First-principles data

At the r2SCAN+rVV10 with HSE06 band edges level, a vacant Au site in La<sub>3</sub>Au<sub>3</sub>Bi<sub>4</sub> (space group I-43d, #220) (under the most favorable growth conditions for the defect) shows a defect formation energy of the 0 charge state for E<sub>F</sub> at the valence band edge of 0.66 eV and a defect formation energy of the -1 charge state for E<sub>F</sub> at the valence band edge of 0.67 eV. According to r2SCAN with HSE06 band edges, interstitial H in defect chalcopyrite ZnGa2S4 (space group I-4) (in the growth that favours it most) has a defect formation energy of the +1 charge state for E<sub>F</sub> at the valence band edge of -0.46 eV and a defect formation energy of the -1 charge state for E<sub>F</sub> at the valence band edge of 4.64 eV. At the r2SCAN with HSE06 band edges level, H in an interstitial position in SrSnSi<sub>3</sub>O<sub>9</sub> (space group P-6c2, #188) (under the most favorable growth conditions for the defect) shows a defect formation energy of the +1 charge state for E<sub>F</sub> at the valence band edge of -2.05 eV and a defect formation energy of the -1 charge state for E<sub>F</sub> at the valence band edge of 6.51 eV. According to r2SCAN with HSE06 band edges, H in an interstitial position in Ag<sub>2</sub>MgSiSe<sub>3</sub>S (space group Cm, #8) (under the most favorable growth conditions for the defect) has a defect formation energy of the +1 charge state for E<sub>F</sub> at the valence band edge of 0.72 eV, a defect formation energy of the 0 charge state for E<sub>F</sub> at the valence band edge of 2.58 eV and a defect formation energy of the -1 charge state for E<sub>F</sub> at the valence band edge of 2.93 eV. According to r2SCAN with HSE06 band edges, the Te self-interstitial in Sr<sub>2</sub>TeF<sub>2</sub> (space group I4/mmm, #139) (under the most favorable growth conditions for the defect) (remark: further charges may be stable) has a defect formation energy of the 0 charge state for E<sub>F</sub> at the valence band edge of 2.27 eV, a defect formation energy of the -1 charge state for E<sub>F</sub> at the valence band edge of 4.65 eV and a defect formation energy of the -2 charge state for E<sub>F</sub> at the valence band edge of 7.57 eV. At the r2SCAN with HSE06 band edges level, H in an interstitial position in ZnAu<sub>2</sub>F<sub>8</sub> (space group P2<sub>1</sub>/c, #14) (under the most favorable growth conditions for the defect) shows a defect formation energy of the +1 charge state for E<sub>F</sub> at the valence band edge of -1.00 eV, a defect formation energy of the 0 charge state for E<sub>F</sub> at the valence band edge of 1.04 eV and a defect formation energy of the -1 charge state for E<sub>F</sub> at the valence band edge of 4.71 eV. According to r2SCAN with HSE06 band edges, a Li atom occupying a Mg lattice site in magnesium bismuthate (Bi<sub>2</sub>MgO<sub>6</sub>) (space group P4<sub>2</sub>/mnm, #136) (chemical potential limit: equilibrium with host decomposition phases) (remark: further charges may be stable) has a defect formation energy of the -1 charge state for E<sub>F</sub> at the valence band edge of 2.76 eV. According to r2SCAN with HSE06 band edges, the As self-interstitial in chalcopyrite Ga<sub>0.5</sub>Al<sub>0.5</sub>As (space group I-42d, #122) (under the most favorable growth conditions for the defect) has a defect formation energy of the +3 charge state for E<sub>F</sub> at the valence band edge of 2.88 eV, a defect formation energy of the +2 charge state for E<sub>F</sub> at the valence band edge of 2.97 eV, a defect formation energy of the +1 charge state for E<sub>F</sub> at the valence band edge of 2.66 eV, a defect formation energy of the 0 charge state for E<sub>F</sub> at the valence band edge of 3.45 eV and a defect formation energy of the -1 charge state for E<sub>F</sub> at the valence band edge of 4.31 eV. At the r2SCAN with HSE06 band edges level, a vacant Ba site in BaSiN<sub>2</sub> (space group Cmce, #64) (under the most favorable growth conditions for the defect) (remark: further charges may be stable) shows a defect formation energy of the -1 charge state for E<sub>F</sub> at the valence band edge of 4.62 eV and a defect formation energy of the -2 charge state for E<sub>F</sub> at the valence band edge of 5.31 eV. At the r2SCAN with HSE06 band edges level, the O self-interstitial in delafossite copper gallium oxide (space group R-3m, #166) (under the most favorable growth conditions for the defect) shows a defect formation energy of the +1 charge state for E<sub>F</sub> at the valence band edge of 0.85 eV, a defect formation energy of the 0 charge state for E<sub>F</sub> at the valence band edge of 1.63 eV, a defect formation energy of the -1 charge state for E<sub>F</sub> at the valence band edge of 3.51 eV and a defect formation energy of the -2 charge state for E<sub>F</sub> at the valence band edge of 5.99 eV. According to r2SCAN with HSE06 band edges, a F atom occupying a S lattice site in Cu<sub>3</sub>NbSe<sub>2</sub>S<sub>2</sub> (space group Cmm2, #35) (under the most favorable growth conditions for the defect) has a defect formation energy of the +1 charge state for E<sub>F</sub> at the valence band edge of 0.89 eV, a defect formation energy of the 0 charge state for E<sub>F</sub> at the valence band edge of 2.38 eV and a defect formation energy of the -1 charge state for E<sub>F</sub> at the valence band edge of 4.60 eV. According to r2SCAN with HSE06 band edges, Si on Ga's site in CuHg2GaS4 (space group I-4) (in the growth that favours it most) has a defect formation energy of the +1 charge state for E<sub>F</sub> at the valence band edge of -0.62 eV and a defect formation energy of the 0 charge state for E<sub>F</sub> at the valence band edge of 0.36 eV. At the r2SCAN with HSE06 band edges level, a vacant Zn site in double perovskite lanthanum zinc titanate (under the most favorable growth conditions for the defect) (remark: further charges may be stable) shows a defect formation energy of the +4 charge state for E<sub>F</sub> at the valence band edge of 1.73 eV, a defect formation energy of the +2 charge state for E<sub>F</sub> at the valence band edge of 2.09 eV, a defect formation energy of the +1 charge state for E<sub>F</sub> at the valence band edge of 3.06 eV, a defect formation energy of the 0 charge state for E<sub>F</sub> at the valence band edge of 4.04 eV and a defect formation energy of the -2 charge state for E<sub>F</sub> at the valence band edge of 5.11 eV. According to r2SCAN with HSE06 band edges, a vacant Ti site in Sr<sub>5</sub>Ti<sub>2</sub>N<sub>6</sub> (space group C2/c, #15) (under the most favorable growth conditions for the defect) (remark: further charges may be stable) has a defect formation energy of the -2 charge state for E<sub>F</sub> at the valence band edge of 7.11 eV and a defect formation energy of the -4 charge state for E<sub>F</sub> at the valence band edge of 11.90 eV. At the r2SCAN+rVV10 with HSE06 band edges level, C vacancy in PbC12N4H10Br2 (space group P-1) (site 2i at 0.09 0.31 0.88, in equilibrium with the phases into which the crystal would decompose) (remark: From another starting structure this defect rearranged the whole cell, so a lower form exists, its energies are upper limits, and its levels may be wrong; Its formation energy is below zero at every Fermi level, so either the crystal takes up this defect in bulk, or a competing phase that would limit it isn't listed) shows a defect formation energy of the 0 charge state for E<sub>F</sub> at the valence band edge of -0.16 eV. According to r2SCAN with HSE06 band edges, In_Cd in CdSO4·H2O (space group P2_1/c) (at the allowed chemical potentials that minimize its formation energy) has a defect formation energy of the +1 charge state for E<sub>F</sub> at the valence band edge of -2.55 eV, a defect formation energy of the 0 charge state for E<sub>F</sub> at the valence band edge of 1.88 eV and a defect formation energy of the -1 charge state for E<sub>F</sub> at the valence band edge of 6.00 eV. According to r2SCAN with HSE06 band edges, a vacant Sr site in Ba<sub>2</sub>SrO<sub>3</sub> (space group Immm, #71) (under the most favorable growth conditions for the defect) (remark: further charges may be stable) has a defect formation energy of the -1 charge state for E<sub>F</sub> at the valence band edge of 3.15 eV and a defect formation energy of the -2 charge state for E<sub>F</sub> at the valence band edge of 4.03 eV. At the r2SCAN with HSE06 band edges level, a Sr atom occupying a Rb lattice site in rubidium dihydrogen phosphite (RbH<sub>2</sub>PO<sub>3</sub>) (space group P2<sub>1</sub>/c, #14) (Wyckoff position 4e at (0.05, 0.02, 0.23), chemical potentials fixed by the host's decomposition products) shows a defect formation energy of the +1 charge state for E<sub>F</sub> at the valence band edge of -3.14 eV and a defect formation energy of the -1 charge state for E<sub>F</sub> at the valence band edge of 8.74 eV. At the r2SCAN with HSE06 band edges level, a Si atom occupying a Ga lattice site in CdGa<sub>4</sub>As<sub>4</sub>Se (space group R3m, #160) (lattice site 3a (0 0 0.4), growth environment most favourable for its incorporation) shows a defect formation energy of the +1 charge state for E<sub>F</sub> at the valence band edge of -0.55 eV and a defect formation energy of the 0 charge state for E<sub>F</sub> at the valence band edge of 0.56 eV. At the r2SCAN+rVV10 with HSE06 band edges level, Nb on Hf's site in Hf3ZrS8 (space group R-3m) (in the growth that favours it most) shows a defect formation energy of the +1 charge state for E<sub>F</sub> at the valence band edge of -0.33 eV, a defect formation energy of the 0 charge state for E<sub>F</sub> at the valence band edge of 0.74 eV, a defect formation energy of the -1 charge state for E<sub>F</sub> at the valence band edge of 2.31 eV, a defect formation energy of the -2 charge state for E<sub>F</sub> at the valence band edge of 4.18 eV and a defect formation energy of the -3 charge state for E<sub>F</sub> at the valence band edge of 6.68 eV. At the r2SCAN with HSE06 band edges level, a N atom occupying an O lattice site in CrVO4-type indium phosphate (space group Cmcm, #63) (Wyckoff position 8g (0.24, 0.47, 0.25), chemical potential limit giving the lowest defect formation energy) shows a defect formation energy of the 0 charge state for E<sub>F</sub> at the valence band edge of 2.36 eV and a defect formation energy of the -1 charge state for E<sub>F</sub> at the valence band edge of 4.69 eV. At the r2SCAN with HSE06 band edges level, N on O's site in MgMoO4·H2O (space group P-1) (site 2i at 0.41 0.03 0.22, in the growth that favours it most) shows a defect formation energy of the 0 charge state for E<sub>F</sub> at the valence band edge of 4.04 eV and a defect formation energy of the -1 charge state for E<sub>F</sub> at the valence band edge of 6.35 eV. At the r2SCAN+rVV10 with HSE06 band edges level, a Pm atom occupying a Mg lattice site in Mg<sub>4</sub>SnSe<sub>6</sub> (space group Cc, #9) (lattice site 4a (0.13 0.1 0.79), growth environment most favourable for its incorporation) shows a defect formation energy of the +1 charge state for E<sub>F</sub> at the valence band edge of -0.70 eV and a defect formation energy of the -1 charge state for E<sub>F</sub> at the valence band edge of 3.61 eV. At the r2SCAN with HSE06 band edges level, a Pm atom occupying an Ag lattice site in AgAsTeO<sub>6</sub> (space group P-31c, #163) (chemical potential limit: equilibrium with host decomposition phases) (remark: further charges may be stable) shows a defect formation energy of the +2 charge state for E<sub>F</sub> at the valence band edge of -0.94 eV. At the r2SCAN with HSE06 band edges level, a vacant S site in YCuS<sub>2</sub> (space group Pnma, #62) (growth environment most conducive to this defect, lattice site 4c (0.3, 0.25, 0.26)) (remark: further charges may be stable) shows a defect formation energy of the +2 charge state for E<sub>F</sub> at the valence band edge of 0.65 eV, a defect formation energy of the +1 charge state for E<sub>F</sub> at the valence band edge of 2.06 eV, a defect formation energy of the 0 charge state for E<sub>F</sub> at the valence band edge of 3.27 eV, a defect formation energy of the -1 charge state for E<sub>F</sub> at the valence band edge of 6.00 eV and a defect formation energy of the -2 charge state for E<sub>F</sub> at the valence band edge of 8.98 eV. At the r2SCAN with HSE06 band edges level, a N atom occupying a Se lattice site in chalcopyrite CuBSe<sub>2</sub> (under the most favorable growth conditions for the defect) shows a defect formation energy of the 0 charge state for E<sub>F</sub> at the valence band edge of 3.19 eV and a defect formation energy of the -1 charge state for E<sub>F</sub> at the valence band edge of 3.25 eV. According to r2SCAN with HSE06 band edges, a F atom occupying an O lattice site in AgCuGa<sub>2</sub>O<sub>4</sub> (space group P-6m2, #187) (Wyckoff position 2g (0, 0, 0.18), chemical potential limit giving the lowest defect formation energy) has a defect formation energy of the +1 charge state for E<sub>F</sub> at the valence band edge of 0.25 eV and a defect formation energy of the 0 charge state for E<sub>F</sub> at the valence band edge of 1.83 eV. At the r2SCAN with HSE06 band edges level, a fluorine interstitial (F_i) in RbNa2TmF6 (space group R3, no. 146) (at the allowed chemical potentials that minimize its formation energy) shows a defect formation energy of the +1 charge state for E<sub>F</sub> at the valence band edge of 0.64 eV, a defect formation energy of the 0 charge state for E<sub>F</sub> at the valence band edge of 1.12 eV and a defect formation energy of the -1 charge state for E<sub>F</sub> at the valence band edge of 3.43 eV. At the r2SCAN with HSE06 band edges level, Mg on Ag's site in Ag2MgGeO4 (space group I-4) (site 2a at 0 0 0, in equilibrium with the phases into which the crystal would decompose) (remark: further charges may be stable) shows a defect formation energy of the 0 charge state for E<sub>F</sub> at the valence band edge of 1.39 eV. According to r2SCAN+rVV10 with HSE06 band edges, a vacant Ca site in CaZn<sub>2</sub>Sb<sub>2</sub> (space group P-3m1, #164) (under the most favorable growth conditions for the defect) has a defect formation energy of the 0 charge state for E<sub>F</sub> at the valence band edge of 0.43 eV, a defect formation energy of the -1 charge state for E<sub>F</sub> at the valence band edge of 0.44 eV and a defect formation energy of the -2 charge state for E<sub>F</sub> at the valence band edge of 0.48 eV. According to r2SCAN+rVV10 with HSE06 band edges, a vacant As site in Sb<sub>2</sub>AsS<sub>2</sub> (space group C2/m, #12) (under the most favorable growth conditions for the defect) has a defect formation energy of the +1 charge state for E<sub>F</sub> at the valence band edge of 0.99 eV and a defect formation energy of the -1 charge state for E<sub>F</sub> at the valence band edge of 2.03 eV. According to r2SCAN with HSE06 band edges, H in an interstitial position in SrSnV<sub>2</sub>O<sub>8</sub> (space group C2/c, #15) (under the most favorable growth conditions for the defect) has a defect formation energy of the +1 charge state for E<sub>F</sub> at the valence band edge of -2.49 eV, a defect formation energy of the 0 charge state for E<sub>F</sub> at the valence band edge of 1.10 eV and a defect formation energy of the -1 charge state for E<sub>F</sub> at the valence band edge of 6.65 eV.